the silver zinc gallium fluoride AgZnGaF<sub>6</sub> (P-31c) was studied in DFT-r2SCAN, where its K<sub>0</sub> equals 57 GPa. Within PBEsol with spin–orbit coupling, the palladium telluride Pd<sub>3</sub>Te<sub>2</sub> (R32) is found to have a total e–ph coupling constant of 0.18, a Σλ_ν/λ for the three lowest phonon branches (ν = 1–3) of 32 %, a critical temperature for superconductivity of 0.00 K, a superconducting Tc from anisotropic theory of 0.00 K, a phonon-enhanced Sommerfeld coefficient of 4.5 mJ/(K² mol of formula units) and a N_↑(E<sub>F</sub>) + N_↓(E<sub>F</sub>) of 0.32 per eV per atom.